First-principles data

Compound	Space group	Functional	Result
InSiTe3	P-31m	r2SCAN+rVV10	unit cell volume (10 atoms) 314.0 Å³; volume per atom 31.40 Å³
niobium arsenide	Pnma	PET-OMAD-S (machine-learned potential)	volume of the conventional unit cell 139.9 Å³; number of formula units Z 4; volume per atom 17.49 Å³
ScWB<sub>2</sub>	Amm2	PBEsol	cell volume 89.24 Å³; number of formula units Z 2
Ti<sub>5</sub>Si<sub>3</sub>C	P6<sub>3</sub>/mcm	r2SCAN	unit cell volume (Z = 2) 247.9 Å³; volume per atom 13.77 Å³
CaMgTe2	I-42d	HSEsol	conventional cell volume (16 atoms) 605.8 Å³
Sn3GeSe4	Pmc21	r2SCAN+rVV10	unit cell volume 421.6 Å³; number of formula units Z 2
3C-silicon carbide	-	PBE+D3	unit cell volume 83.64 Å³; number of formula units Z 4
Ga<sub>2</sub>AlP<sub>3</sub>	C2	r2SCAN	unit cell volume (Z = 4) 487.7 Å³
IrNi<sub>3</sub>Sn<sub>4</sub>	R3m	RPBE	volume of the conventional unit cell (hexagonal axes, 24 atoms) 434.9 Å³
Li<sub>2</sub>Sr<sub>2</sub>Mg<sub>2</sub>O<sub>5</sub>	P-3m1	MACE-MPA-0 (machine-learned potential)	conventional cell volume (Z = 1) 133.2 Å³
La2Ni8PtSi	Immm	r2SCAN	unit cell volume (24 atoms) 346.9 Å³
LiPTeO5	P-1	r2SCAN	cell volume V 200.6 Å³; number of formula units Z 2; volume per atom 12.54 Å³
PdCl<sub>3</sub>F	Cm	PET-MAD-S 1.6 (machine-learned potential)	volume of the unit cell (Z = 4) 406.3 Å³
LaBO3	Pnma	HSE06+D3	volume of the conventional unit cell 240.4 Å³; number of formula units Z 4
MgZn<sub>3</sub>O<sub>4</sub>	Pm-3m	r2SCAN+rVV10	volume of the unit cell (8 atoms) 76.48 Å³; volume per atom 9.560 Å³
rubidium calcium chloride	R-3c	r2SCAN+rVV10	cell volume (hexagonal axes) 889.8 Å³; number of atoms in the cell 30